Q: What does r2SCAN+SOC give for LiNbRhIn (space group F-43m)?
A: The cell volume (16 atoms) is 251.4 Å³.

Task: estimate the r2SCAN+rVV10 result for GeBiSb3S7 (space group P3m1).
Answer: unit cell volume (Z = 1) 286.8 Å³ and volume per atom 23.90 Å³

Task: estimate the LDA result for rock-salt cadmium selenide.
Answer: conventional cell volume (8 atoms) 175.6 Å³

Q: What does r2SCAN give for BeGaVO4 (space group Pnma)?
A: The volume of the unit cell (28 atoms) is 259.0 Å³.